* Ba4Zn4Sn19 (I-43m): HSE06 calculated band gap 0.39 eV
* triclinic ordered AlTeCl₀.₅I₀.₅ (P1, triclinic): DD-PBE0 calculated band gap 3.23 eV
* LaPbSbO6 (P312), (11-20) surface, 5.5 Å film: PBEsol calculated band gap 1.50 eV
* rhombohedral ScGa(BO₃)₂ (R3̄, rhombohedral): HSE06 calculated band gap 6.51 eV
* ZrMo4O14 (P-1): rev-vdW-DF2 calculated band gap 1.90 eV
* tetragonal AgCu₈ (I4/mmm, tetragonal), ε_biax = +1.6% in the (001) plane: HSEsol calculated band gap 0.00 eV
* tetragonal CaLaAu (I4mm, tetragonal): r2SCAN calculated band gap 0.00 eV
* rhombohedral Sb₈O₉ (R3m, rhombohedral): DD-r2SCANH with spin-orbit coupling calculated band gap 3.00 eV
* cubic Ce₂Y₂O₇ (Fd3̄m, cubic): HSE06 calculated band gap 3.24 eV
* HgCdAs2P2 (C2): HSE06 calculated band gap 1.22 eV
* Sc4FeZn (P4/mmm), on the lattice of Ti4FeZn: r2SCAN-L calculated band gap 0.00 eV
* 6H-SiC (P6₃mc, hexagonal): LDA (VWN) calculated band gap 1.98 eV [lab value: band gap 3.0 eV (6H, 300 K)]
* Zr2S3 (P21/m): r2SCAN calculated band gap 0.00 eV
* tetragonal V₂Au₃ (I4/mmm, tetragonal): r2SCAN-L calculated band gap 0.00 eV
* trigonal Sc₃GaAl₂N₆ (P3m1, trigonal): evGW@r2SCAN calculated band gap 4.81 eV
* ScGa2CrSe6 (R-3m): r2SCAN+rVV10 calculated band gap 0.00 eV